orthorhombic AlMnS4Sc in Imma, No. 74
functional: r2SCAN
constant-volume heat capacity at 50 K: 30.1 J/(mol K)
constant-volume heat capacity at 100 K: 82.6 J/(mol K)
constant-volume heat capacity at 200 K: 136.5 J/(mol K)
constant-volume heat capacity at 298 K: 155.4 J/(mol K)
constant-volume heat capacity at 600 K: 169.4 J/(mol K)
constant-volume heat capacity at 1000 K: 172.9 J/(mol K)

monoclinic H8IrO8Sr2 in P21/c, No. 14
functional: r2SCAN
constant-volume heat capacity at 50 K: 48 J/(mol K)
constant-volume heat capacity at 100 K: 116 J/(mol K)
constant-volume heat capacity at 200 K: 213 J/(mol K)
constant-volume heat capacity at 298 K: 272 J/(mol K)
constant-volume heat capacity at 600 K: 355 J/(mol K)
constant-volume heat capacity at 1000 K: 397 J/(mol K)

Sr2EuCu2GaO7 in Ima2
functional: r2SCAN
constant-volume heat capacity at 50 K: 51 J/(mol K)
constant-volume heat capacity at 100 K: 133 J/(mol K)
constant-volume heat capacity at 200 K: 228 J/(mol K)
constant-volume heat capacity at 298 K: 269 J/(mol K)
constant-volume heat capacity at 600 K: 308 J/(mol K)
constant-volume heat capacity at 1000 K: 318 J/(mol K)

Ta2O5 in C2/m
functional: r2SCAN
constant-volume heat capacity at 50 K: 21.0 J/(mol K)
constant-volume heat capacity at 100 K: 58.8 J/(mol K)
constant-volume heat capacity at 200 K: 107.1 J/(mol K)
constant-volume heat capacity at 298 K: 132.3 J/(mol K)
constant-volume heat capacity at 600 K: 160.3 J/(mol K)
constant-volume heat capacity at 1000 K: 168.7 J/(mol K)
experimental value: Ta2O5 (phase not stated): heat capacity 134.9 J/(mol K) (298 K)